Calculated properties

MACE-MPA-0 (machine-learned potential) run on RhCo (P-6m2) finished: unit cell volume (2 atoms) = 25.78 Å³, volume per atom = 12.89 Å³
rVV10 run on WPtSn2S3Se5 (Pm, monoclinic) finished: unit cell volume (12 atoms) = 289.4 Å³, volume per atom = 24.11 Å³
r2SCAN meta-GGA run on LaC6 (P63/mmc) finished: cell volume (14 atoms) = 155.5 Å³
r2SCAN+D3(BJ) run on PbMgBa6O2 (Fm-3m, cubic) finished: unit cell volume (Z = 4) = 1333 Å³
rev-vdW-DF2 run on ordered Ba0.5Sr0.5H2 (Pmc2_1, orthorhombic) finished: unit cell volume (12 atoms) = 196.1 Å³
DFT (PBEsol) run on NiPdCo4 (Cm, monoclinic) finished: cell volume V (Z = 2) = 134.5 Å³, volume per atom = 11.21 Å³
DFT (PBEsol) run on cubic perovskite lead(II) titanate finished: unit cell volume = 60.22 Å³, number of atoms in the cell = 5, volume per atom = 12.04 Å³
HSE06 hybrid DFT run on ordered TiSi0.5Ge0.5 (P2/m, monoclinic) finished: unit-cell volume (4 atoms) = 60.73 Å³